Crystal & Space group & Case & Theory & Remark & Result \\
\hline
lanthanum ditelluride (LaTe$_2$) & C2/m & - & r²SCAN & - & lowest zone-centre optic mode frequency (negative when imaginary) 42.33 1/cm \\
As$_4$Ca$_3$Si$_2$ & C2/c & at 300 K & r²SCAN & - & median phonon MFP for thermal transport 36 nm; median speed of heat-carrying phonons 2.5 km s⁻¹; median relaxation time of heat-carrying phonons 13 ps \\
HfOSn & P3m1 & - & SCAN+rVV10 & - & average DOS within approximately ±0.2 eV of the Fermi level 0.255 states/eV per atom; ⟨v$_F$⟩ 8.121 10⁵ m/s \\
CsBiCo2Cl8 & R-3 & - & HSE06 & - & theoretical band gap E$_g$ 4.08 eV \\
F$_5$RhZn & C2/c & Zn interstitial ($\mathrm{Zn_{i}}$), in the growth that favours it most & r2SCAN with HSE06 band edges & further charges may be stable & charge-state +2 formation energy (E$_F$ at the VB maximum) -1.74 eV \\
CsZn4P2As & P4/mmm & - & HSE06 & - & incompressibility 38 GPa \\
Nb$_6$PdTa & I4/mmm & - & r²SCAN & - & imaginary part of the interband dielectric function at 0.5 eV 138; imaginary part of the interband dielectric function at 0.75 eV 113; imaginary part of the interband dielectric function at 1 eV 77; imaginary part of the interband dielectric function at 1.25 eV 57; imaginary part of the interband dielectric function at 1.5 eV 42; imaginary part of the interband dielectric function at 2 eV 28 \\
Fe$_2$Mg & Fd$\bar{3}$m & Mg-site Cu ($\mathrm{Cu_{Mg}}$), 1 in 8 & r²SCAN & - & average DOS within approximately ±0.4 eV of the Fermi level 0.744 states/eV per atom; spin polarization around the Fermi energy -53.67 %; net spin magnetisation per cell 40.93 μB; largest local spin magnetic moment μ$_{spin}$ 2.773 μB \\
Pd$_4$Pt$_3$Zn & C2/m & - & r²SCAN & - & magnetic polarization J 0.10 T; spin polarization at the Fermi level -29 % \\
AgPu$_2$RbSe$_4$ & Cmcm & - & r2SCAN+rVV10 & - & net spin moment 1.25 μ_B/atom \\
CuScTe$_2$ & P$\bar{4}$2$_1$m & - & MACE-MPA-0 (machine-learned potential) & - & lowest zone-centre optic mode frequency (negative when imaginary) 34.56 1/cm \\
cobalt titanate (CoTiO$_3$) & R$\bar{3}$ & (0001) facet & r²SCAN & - & E$_{vac}$ − E$_{VBM}$ 4.55 eV \\
HoZn$_2$(101) & Imma & terminated by 2 Zn over Ho & r²SCAN & - & vacuum work function 4.53 eV \\
BaPtZn$_4$ & Pmma & - & r²SCAN & - & spectral width of the indefinite-permittivity range 0.00 eV; average interband dielectric loss factor ε″ over the 800–2500 nm band 39 \\
lanthanum bismuthide (100) (Fm$\bar{3}$m)/aluminum fluoride (10$\bar{1}$4) (R$\bar{3}$c) & - & - & r2SCAN+rVV10 & this method failed a lab check: work of separation & ideal work of separation 0.72 J/m2 \\
BiSiTe3 & R-3 & O on Te's site, in the growth that favours it most & r2SCAN+rVV10 with HSE06 band edges & - & charge-state 0 formation energy (E$_F$ at the VB maximum) 2.33 eV; charge-state -1 formation energy (E$_F$ at the VB maximum) 3.47 eV; charge-state -2 formation energy (E$_F$ at the VB maximum) 4.88 eV \\
AuGaSn$_2$ & R3m & - & r²SCAN & - & imaginary part of the interband dielectric function at 0.5 eV 68; imaginary part of the interband dielectric function at 0.75 eV 66; imaginary part of the interband dielectric function at 1 eV 73; imaginary part of the interband dielectric function at 1.25 eV 46; imaginary part of the interband dielectric function at 1.5 eV 28; imaginary part of the interband dielectric function at 2 eV 19 \\
As$_2$BeCs$_2$Rb$_2$ & R$\bar{3}$m & - & HSE06 & - & Debye temperature (elastic) 120.5 K \\
CuGe$_4$La$_2$Pt & Amm2 & - & r²SCAN & - & ⟨V$_{Bader}$⟩(La) 22.3 Å^3; ⟨V$_{Bader}$⟩(Pt) 23.1 Å^3; ⟨V$_{Bader}$⟩(Cu) 15.1 Å^3; ⟨V$_{Bader}$⟩(Ge) 20.7 Å^3 \\
Hg$_4$Pt(100) & Im$\bar{3}$m & terminated by a half layer of Hg over Pt & r²SCAN & - & surface energy per unit area 0.80 J/m2 \\
Ag$_3$AuMg$_3$Zn$_2$ & P$\bar{6}$2m & - & r²SCAN & - & 4d-projected electron count per Ag site in the occupied bands 9.9; occupied Ag 4d band centre relative to E$_F$ -5.27 eV; 5d-projected electron count per Au site in the occupied bands 9.8; occupied Au 5d band centre relative to E$_F$ -5.35 eV; 3d-projected electron count per Zn site in the occupied bands 10; occupied Zn 3d band centre relative to E$_F$ -7.74 eV \\
Ce$_3$K$_3$PaS$_8$ & R$\bar{3}$m & - & r2SCAN+rVV10 & - & mean Bader charge on potassium atoms 0.82 e; mean Bader charge on cerium atoms 1.89 e; mean Bader charge on protactinium atoms 2.23 e; mean Bader charge on sulfur atoms -1.29 e \\
lead chromate (PbCrO$_4$) & P2$_1$/c & - & r²SCAN & - & B/G 2.22; longitudinal speed of sound 3.55 km s⁻¹; transverse speed of sound 1.88 km s⁻¹; mean acoustic wave velocity 2.11 km s⁻¹; T$_{Debye}$ 256 K; lower limit of lattice thermal conductivity 0.68 W/m·K \\
N$_5$NbY$_4$ & C2/m & - & r2SCAN, from the optical spectrum & - & Drude plasma energy ħω_p 3.98 eV \\
amorphous Si54Na30B16 oxide & - & - & r2SCAN+rVV10 & a learned potential made the glass; this method failed its lab check; its conductivities tend to be low & κ$_{AF}$ at 100 K 0.377 W/m·K; κ$_{AF}$ at 150 K 0.501 W/m·K; κ$_{AF}$ at 200 K 0.585 W/m·K; κ$_{AF}$ at 250 K 0.646 W/m·K; κ$_{AF}$ at 400 K 0.756 W/m·K; κ$_{AF}$ at 500 K 0.798 W/m·K \\
AcClSe & Pnma & - & r2SCAN+rVV10 & - & volume per atom 27.3 A^3/atom \\
Al$_2$BeTe$_4$ & I$\bar{4}$ & - & r2SCAN+rVV10 & - & volume per atom 28.7 A^3/atom \\
AgF$_{12}$Rb$_6$ & R$\bar{3}$ & - & r²SCAN & - & shortest F–F bond length 1.97 angstrom; shortest Ag–F bond length 2.09 angstrom; shortest Rb–F bond length 2.76 angstrom \\
ClF$_6$Rb$_2$W & P1 & - & r2SCAN+U & - & E$_{hull}$ 43 meV per atom; ρ 3.77 g/cc \\
amorphous Al$_{0.4}$O$_{0.6}$ & - & interstitial Ag atom ($\mathrm{Ag_{i}}$), mean over sites & HSE06 & this method failed its lab check; a learned potential made the glass; only 3 of 6 sites gave a value & effective Hubbard correlation energy U of the defect in the +2 charge state 0.65 eV \\
AgCuGeHgS$_4$ & I$\bar{4}$ & missing S atom ($\mathrm{v_{S}}$), in the growth that favours it most & r2SCAN with HSE06 band edges & further charges may be stable & charge-state 0 formation energy (E$_F$ at the VB maximum) 1.09 eV; charge-state -1 formation energy (E$_F$ at the VB maximum) 2.11 eV; charge-state -2 formation energy (E$_F$ at the VB maximum) 3.43 eV \\
TiIn3 & I4/mmm & (100) surface, 8.3 Å film & r²SCAN & - & average DOS within approximately ±0.2 eV of the Fermi level 0.948 states/eV per atom \\